compound & space group & case & functional & result \\
\hline
Sc$_4$RuCu$_2$Al & R$\bar{3}$m, no. 166 & - & DFT (r2SCAN) & electrons per atom (filled shells, Sc 3d) 1.9; band centre from the Fermi level (filled shells, Sc 3d) -1.93 eV; electrons per atom (filled shells, Ru 4d) 7.6; band centre from the Fermi level (filled shells, Ru 4d) -2.09 eV; electrons per atom (filled shells, Cu 3d) 9.7; band centre from the Fermi level (filled shells, Cu 3d) -3.25 eV \\
MgS & R3m, no. 160 & electron transport & HSE06 + spin-orbit coupling & Seebeck coefficient at 300 K (doping 1e+20 per cm³) -38 μV/K \\